Calculated properties

SrScO2F (Cmcm) by r²SCAN+rVV10 → ΔH_f -3.72 eV atom⁻¹
ThTiO4 (I41/amd) by HSE06 → ΔH_f -3.60 eV atom⁻¹
HfSiC2 (P-4m2), -1% equibiaxial strain in (001) by PBE → volume 13.2 Å³/atom
CsLuHfO4 (P21/m) by r2SCAN → ΔH_f -3.33 eV atom⁻¹
CuNi2O3 (Cmcm), transition: Néel by r²SCAN linear response → T_N^MFA (linear response) 464 K, Weiss temperature from linear-response exchange parameters -333 K, magnon bandwidth from linear-response theory 255 meV, spin-wave velocity v_sw from linear-response theory 59.7 km s⁻¹
CsMn2SbS (I4mm), transition: Néel by r²SCAN+rVV10 fit to orders, Monte Carlo → Néel temperature from energy mapping 381 K
ZrAl3-type Pd3Tl (I4/mmm) by r2SCAN → mass per unit volume 13.15 g cm⁻³, ΔE vs. competing phases -36 meV atom⁻¹, atomization energy per atom 3.84 eV atom⁻¹, electronic density of states at the Fermi level N(E_F) 0.20 per eV per atom
GaCuS2 (P3m1) by BLYP → lowest zone-center optical phonon frequency (negative if imaginary) -78.81 1/cm
LiMnAs (P4/nmm) by r²SCAN+rVV10 → mass per unit volume 4.43 g cm⁻³, atomization energy per atom 3.41 eV atom⁻¹; vs observed: density = 4.02 g/cm³ (LiMnP type, measured density)
HfTaN2 (P-6m2), fixed HfMoN2 cell by PBEsol → lowest zone-center optical phonon frequency (negative if imaginary) 125.1 1/cm, basal-plane ρ_e-ph at 300 K 24.90 μΩ cm, phonon-limited electrical resistivity ρ_c at 300 K 11.81 μΩ cm, electron-phonon coupling strength λ 0.365, average distance an electron travels between collisions at 300 K 8.153 nm
HfAg2In (Fm-3m) by PBEsol → volume 18.5 Å³/atom
Sc3TiN4 (Pm-3m) by PET-OMAD-S (machine-learned potential) → speed of sound (shear waves, polycrystal) 6.295 km s⁻¹, Debye temperature from elastic wave velocities 941.3 K
ordered Ga0.5Al0.5N (R3m) by PBEsol → volume 10.9 Å³/atom
LiCl·6H2O (Fmm2) by r²SCAN+D3 → calculated band gap 5.17 eV
FeB3 (C2/m), double counting: fixed, kelvin: 600 by PBEsol+DMFT at 600 K with a fixed double counting → magnetic-ion character at the poorer band edge in DMFT, set to 0 if gapless or if a wide band determines the gap 0.0 %
CaNi3Zn2 (P6/mmm) by phonons alone in r²SCAN, at 300 K → electron λ_mfp (300 K, r2SCAN) 10.7 nm